Compound & Space group & Method & Magnetic moment per atom [Bohr magnetons per atom] \\
\hline
Cs2Cu2IrO6 & R-3m, No. 166 & r2SCAN & 0.00 \\